DFT results

We ran HSE06 hybrid DFT on NaCsSbCl6 [P312] and found that its sizes of the largest moments within atomic spheres (Sb) is 0.19 μB and its sizes of the largest moments within atomic spheres (Cl) is 0.10 μB.

When V3ICl7 [P3m1] is calculated with HSE06 hybrid DFT, the sizes of the largest moments within atomic spheres (V) is 2.36 μB.

When VCr2GaO6 [R3] is calculated with HSE06 hybrid DFT, the sizes of the largest moments within atomic spheres (Cr) is 2.45 μB and the sizes of the largest moments within atomic spheres (V) is 1.52 μB.

When Rb2CuVBr6 [P-3m1] is calculated with HSE06 hybrid DFT, the sizes of the largest moments within atomic spheres (V) is 1.86 μB.

When MgV8P12O48 [P1] is calculated with HSE06 hybrid DFT, the sizes of the largest moments within atomic spheres (V) is 0.80 μB.

When CrF3 (rhombohedral VF3 type, R-3c) is measured, the ordered moment is 3 μB (for Cr, neutron diffraction). When chromium(III) fluoride [Fd-3m] is calculated with HSE06 hybrid DFT, the sizes of the largest moments within atomic spheres (Cr) is 2.43 μB.

We ran HSE06 hybrid DFT on CrAgI4 [C2/m] and found that its sizes of the largest moments within atomic spheres (Cr) is 3.25 μB and its sizes of the largest moments within atomic spheres (I) is 0.11 μB.

When CuZn2F6 [P21/c] is calculated with HSE06 hybrid DFT, the sizes of the largest moments within atomic spheres (Cu) is 0.83 μB.

We ran HSE06 hybrid DFT on Mn3(PO4)2 [P21/c] and found that its sizes of the largest moments within atomic spheres (Mn) is 4.26 μB.

We ran HSE06 hybrid DFT on Co4AsP3 [Pm] and found that its sizes of the largest moments within atomic spheres (Co) is 0.87 μB.

When NaCoRhF6 [P312] is calculated with HSE06 hybrid DFT, the sizes of the largest moments within atomic spheres (Co) is 2.66 μB.

We ran HSE06 hybrid DFT on Ca3Mn(SO4)2(OH)6·3H2O [P63/mmc] and found that its sizes of the largest moments within atomic spheres (Mn) is 2.70 μB.

We ran HSE06 hybrid DFT on CsK2Fe3P4O14Cl [P-1] and found that its sizes of the largest moments within atomic spheres (Fe) is 3.47 μB.

When RhCa2N2 [I4/mmm] is calculated with HSE06 hybrid DFT, the sizes of the largest moments within atomic spheres (Rh) is 0.56 μB.

We ran HSE06 hybrid DFT on Na7Co2O6 [Cc] and found that its sizes of the largest moments within atomic spheres (Co) is 2.77 μB and its sizes of the largest moments within atomic spheres (O) is 0.33 μB.

When TiGaSr2O6 [Fm-3m] is calculated with HSE06 hybrid DFT, the sizes of the largest moments within atomic spheres (O) is 0.18 μB.

When Mn3LaSr2O9 [C2/c] is calculated with HSE06 hybrid DFT, the sizes of the largest moments within atomic spheres (Mn) is 3.06 μB.

We ran HSE06 hybrid DFT on Pa3N4Se [P4/mmm] and found that its sizes of the largest moments within atomic spheres (Pa) is 0.25 μB.

When Ca2SnN [P21/m] is calculated with HSE06 hybrid DFT, the sizes of the largest moments within atomic spheres (Sn) is 0.19 μB.

We ran HSE06 hybrid DFT on FeCePb2O6 [R3] and found that its sizes of the largest moments within atomic spheres (Fe) is 4.02 μB, its sizes of the largest moments within atomic spheres (Pb) is 0.15 μB and its sizes of the largest moments within atomic spheres (O) is 0.11 μB.

When LuVF6 [C2/m] is calculated with HSE06 hybrid DFT, the sizes of the largest moments within atomic spheres (V) is 1.55 μB.

When Au2PdNiO4 [C2/m] is calculated with HSE06 hybrid DFT, the sizes of the largest moments within atomic spheres (Ni) is 1.70 μB.

When α-Li3V2P3O12 is calculated with HSE06 hybrid DFT, the sizes of the largest moments within atomic spheres (V) is 1.52 μB.

When PaMn2Rb3O8 [C2] is calculated with HSE06 hybrid DFT, the sizes of the largest moments within atomic spheres (Mn) is 2.30 μB.